At the r²SCAN+rVV10 level, Sr8BiSb5 (#82) shows an energy above hull of 29 meV/atom, a cohesive energy of 3.50 eV/atom, a states at Fermi level of 0.81 per eV per atom, an unenhanced Sommerfeld coefficient of 26.9 mJ/(mol K²), a density of 5.09 g/cm³ and a formation energy with spin-orbit coupling of -1.219 eV/atom.

According to r²SCAN, Mn2CoAl2B2 (#65) has an energy above hull of 19 meV/atom, a cohesive energy of 4.83 eV/atom, a states at Fermi level of 0.37 per eV per atom, an unenhanced Sommerfeld coefficient of 6.09 mJ/(mol K²) and a density of 5.72 g/cm³.

At the r²SCAN level, barium monogermanide (BaGe) (#141) shows an energy above hull of 52 meV/atom, a cohesive energy of 3.62 eV/atom, a states at Fermi level of 0.22 per eV per atom, an unenhanced Sommerfeld coefficient of 1.02 mJ/(mol K²) and a density of 5.18 g/cm³.

According to r²SCAN, ScPd6Sn2 (#12) has an energy above hull of 29 meV/atom, a cohesive energy of 4.56 eV/atom, a states at Fermi level of 0.34 per eV per atom, an unenhanced Sommerfeld coefficient of 7.11 mJ/(mol K²), a density of 10.26 g/cm³ and a formation energy with spin-orbit coupling of -0.646 eV/atom.

At the r²SCAN level, Co4RhPd (#216) shows an energy above hull of 13 meV/atom, a cohesive energy of 4.74 eV/atom, a states at Fermi level of 0.91 per eV per atom, an unenhanced Sommerfeld coefficient of 12.84 mJ/(mol K²) and a density of 10.09 g/cm³.

At the r²SCAN level, Hf2Co4P3 (P-62m) shows an energy above hull of 0.0 meV/atom, a cohesive energy of 5.59 eV/atom, a states at Fermi level of 0.36 per eV per atom, an unenhanced Sommerfeld coefficient of 7.65 mJ/(mol K²), a density of 10.16 g/cm³ and a formation energy with spin-orbit coupling of -0.942 eV/atom.

At the r²SCAN level, RhAg2Au8 (#12) shows an energy above hull of 58 meV/atom, a cohesive energy of 3.49 eV/atom, a states at Fermi level of 0.34 per eV per atom, an unenhanced Sommerfeld coefficient of 8.9 mJ/(mol K²), a density of 16.71 g/cm³ and a formation energy with spin-orbit coupling of 0.012 eV/atom.

According to r²SCAN, Y2Au4AlSi3 (#115) has an energy above hull of 12 meV/atom, a cohesive energy of 4.61 eV/atom, a states at Fermi level of 0.23 per eV per atom, an unenhanced Sommerfeld coefficient of 5.5 mJ/(mol K²), a density of 9.62 g/cm³ and a formation energy with spin-orbit coupling of -0.697 eV/atom.

According to r²SCAN, SrAgP (#187) has an energy above hull of 45 meV/atom, a cohesive energy of 3.53 eV/atom, a states at Fermi level of 0.10 per eV per atom, an unenhanced Sommerfeld coefficient of 0.69 mJ/(mol K²) and a density of 5.31 g/cm³.

At the r²SCAN level, Y5As4Se (#71) shows an energy above hull of 3 meV/atom, a cohesive energy of 5.37 eV/atom, a states at Fermi level of 0.19 per eV per atom, an unenhanced Sommerfeld coefficient of 4.4 mJ/(mol K²) and a density of 5.57 g/cm³.

At the r²SCAN level, Y2Ru3Rh (#166) shows an energy above hull of 26 meV/atom, a cohesive energy of 5.85 eV/atom, a states at Fermi level of 0.79 per eV per atom, an unenhanced Sommerfeld coefficient of 11.16 mJ/(mol K²) and a density of 9.16 g/cm³.

At the r²SCAN level, V2Mo (#139) shows an energy above hull of 12 meV/atom, a cohesive energy of 5.08 eV/atom, a states at Fermi level of 1.21 per eV per atom, an unenhanced Sommerfeld coefficient of 8.58 mJ/(mol K²) and a density of 7.85 g/cm³.

According to r²SCAN, Ag5Ga2Sn (#71) has an energy above hull of 82 meV/atom, a cohesive energy of 2.84 eV/atom, a states at Fermi level of 0.31 per eV per atom, an unenhanced Sommerfeld coefficient of 5.92 mJ/(mol K²), a density of 9.04 g/cm³ and a formation energy with spin-orbit coupling of 0.071 eV/atom.

At the r²SCAN level, La4Cd2TlIn (R-3m) shows an energy above hull of 0.0 meV/atom, a cohesive energy of 3.29 eV/atom, a states at Fermi level of 0.52 per eV per atom, an unenhanced Sommerfeld coefficient of 9.84 mJ/(mol K²), a density of 7.39 g/cm³ and a formation energy with spin-orbit coupling of -0.516 eV/atom.

According to r²SCAN, Mg5Tl2 (#72) has an energy above hull of 0.0 meV/atom, a cohesive energy of 1.88 eV/atom, a states at Fermi level of 0.34 per eV per atom, an unenhanced Sommerfeld coefficient of 5.60 mJ/(mol K²), a density of 5.48 g/cm³ and a formation energy with spin-orbit coupling of -0.096 eV/atom. Experimentally, Mg5Tl2 (Ibam) has a density of 5.43 g/cm³ (Mg5Ga2 type, powder, X-ray density).

At the r²SCAN level, Cr3CoIr4 (#139) shows an energy above hull of 16 meV/atom, a cohesive energy of 5.66 eV/atom, a states at Fermi level of 0.72 per eV per atom, an unenhanced Sommerfeld coefficient of 13.60 mJ/(mol K²), a density of 15.37 g/cm³ and a formation energy with spin-orbit coupling of -0.205 eV/atom.